Mn3Fe8Si5 in Pm-3m / r²SCAN+DMFT at 600 K with a fixed double counting / light transmittance τv (metal film, thickness 10 nm, DMFT) 16 % / band gap in the paramagnetic state (DMFT optics) 0.0 eV / ∫σ_DMFT(ω)dω/∫σ_band(ω)dω for ħω below 0.5 eV 42 % / absorption coefficient at a wavelength of 5000 nm from dynamical mean-field theory 15.2 per μm / R(5000 nm) from DMFT 72 % / share of incident solar energy absorbed by a flat surface in DMFT 42.3 %